r2SCAN+rVV10 predicts that OsBr2Cl2 (Cmmm, no. 65) has a net moment of 0.00 μB/atom.
DD-RSH-CAM gives rhombohedral double perovskite Ba2BiTaO6 an onset of strong absorption (10 per μm) of 4.715 eV, a reflectance at 589 nm of 13.83 %, a refractive index at 589 nm of 2.184, an extinction coefficient at 589 nm of 0.000, a refractive index at 193 nm of 3.014 and an extinction coefficient at 193 nm of 1.070.
rVV10 gives an ultrathin sheet of Bi2S2Te (R-3m, no. 166) (2-layer stack) a cleavage energy of 0.40 J/m2.
HSE predicts that a substitutional Ni impurity at the Zn site in AgZn3GaS5 (P1, no. 1) (1a (0.01, 0.79, 0.41)) (remark: further charges may be stable) has a transition level above valence band (0/-1) of 1.93 eV and a transition level below conduction band (0/-1) of 0.92 eV.
r2SCAN shifted to the HSE06 gap with spin–orbit coupling gives Na5TlSn3 (P2_1/c, no. 14) a refractive index at 589 nm (along c) of 3.43, a refractive index at 589 nm (along b) of 3.41 and a refractive index at 589 nm (perpendicular to the bc plane) of 4.03.
r²SCAN gives YNbO4 (I4_1/amd, no. 141) a rms displacement at 298 K (Y, c) of 0.074 Å, a rms displacement at 298 K (Y, perpendicular to c) of 0.075 Å, a rms displacement at 298 K (Nb, c) of 0.063 Å, a rms displacement at 298 K (Nb, perpendicular to c) of 0.074 Å, a rms displacement at 298 K (O, c) of 0.102 Å and a rms displacement at 298 K (O, perpendicular to c) of 0.109 Å.
r2SCAN+rVV10 predicts that Al2MoTe4 (C2/m) has a density of 4.97 g/cm³, an energy above competing phases of 88 meV/atom, a cohesive energy of 3.72 eV/atom and a states at Fermi level of 0.15 per eV per atom.
r²SCAN predicts that Zr2TiSi2 (P4/mbm, no. 127) (remark: metallic, and in good metals electrons carry most of the heat) has an electronic thermal conductivity by Wiedemann Franz at 300 K of 15 W/(m K), a bulk over shear modulus of 1.41, a longitudinal sound speed of 7.13 km/s, a transverse sound speed of 4.31 km/s, a mean sound speed of 4.76 km/s, a Debye temperature of 543 K and a minimum lattice thermal conductivity of 1.3 W/(m K).
r²SCAN gives Ag3TaI2F6 (C2/m) a mean Bader basin volume (Ag) of 23.6 Å³, a mean Bader basin volume (Ta) of 8.7 Å³, a mean Bader basin volume (I) of 39.9 Å³ and a mean Bader basin volume (F) of 15.8 Å³.
r2SCAN+rVV10 gives HfSnN2(11-20) (R3m, no. 160) a surface ionization energy of 4.45 eV.
phonons at Γ and the response to a field (r2SCAN+rVV10) predicts that BaTe3 (P-42_1m, no. 113) has a static permittivity, as AMSET was given it of 21.4 and a polar phonon's effective energy of 13 meV.
r2SCAN+rVV10 predicts that KCaAlTe3 (Cmcm) has a field gradient Vzz (K) of 0.35 ×10²¹ V/m², a field gradient's asymmetry (K) of 0.86, a quadrupole coupling size (K) of 0.517 MHz, a highest NQR line (K) of 0.288 MHz, a field gradient Vzz (Ca) of 1.60 ×10²¹ V/m² and a field gradient's asymmetry (Ca) of 0.27.